IrRhNiAl3 (P3m1) by DFT-PBEsol → conventional cell volume (Z = 1) 77.32 Å³
CoZn3 (P42/mnm, No. 136) by DFT-PBE → conventional cell volume (16 atoms) 249.6 Å³, volume per atom 15.60 Å³
BaAuSi (P-6m2) by DFT (r2SCAN) → conventional cell volume (3 atoms) 81.63 Å³, volume per atom 27.21 Å³
PtAu2In (I-4m2, No. 119) by DFT (LDA) → conventional cell volume 134.4 Å³, number of atoms in the cell 8
MnFeB2 (Amm2, No. 38) by DFT-PBEsol → conventional cell volume 63.35 Å³, number of formula units Z 2
CuCo3O6 (R32, No. 155) by r²SCAN+U → conventional cell volume (hexagonal axes, 60 atoms) 525.0 Å³, volume per atom 8.750 Å³
Bi3SbS2Te4 (Cm, No. 8) by PET-OMat-S (machine-learned potential) (remark: doubtful: it relaxed to a cell whose proportions differ from the given one's by over 8%) → conventional cell volume (Z = 2) 699.9 Å³
Eu2Zn7Al (P-4m2, No. 115) by DFT-PBEsol → conventional cell volume 185.3 Å³, number of formula units Z 1
HfZrAl2N4 (R3m, No. 160) by DFT (r2SCAN) → conventional cell volume (hexagonal axes, 24 atoms) 243.8 Å³
LiAgGa2S4 (Fmm2, No. 42) by SevenNet-0 (machine-learned potential) → conventional cell volume (Z = 4) 678.2 Å³
LiFe3Pd4Al8 (R-3m, No. 166) by DFT (r2SCAN) → conventional cell volume (hexagonal axes) 644.6 Å³, number of formula units Z 3
TiCoCu (Cmcm, No. 63) by SevenNet-0 (machine-learned potential) (remark: doubtful: it relaxed to a cell whose proportions differ from the given one's by over 8%) → conventional cell volume (Z = 4) 150.6 Å³
Ba3ZnP2O (P4/mmm, No. 123) by SevenNet-l3i5 (machine-learned potential) → conventional cell volume (Z = 1) 218.5 Å³
Li2ZnAl2(CN2)5 (C222) by B3LYP → conventional cell volume 1052 Å³, number of atoms in the cell 80, volume per atom 13.15 Å³
RhPd3H4 (Pm-3m, No. 221) by DFT-PBEsol → conventional cell volume 66.56 Å³, number of atoms in the cell 8, volume per atom 8.320 Å³
Cr3F8 (Cmmm, No. 65) by r²SCAN+U → conventional cell volume 359.5 Å³, number of formula units Z 2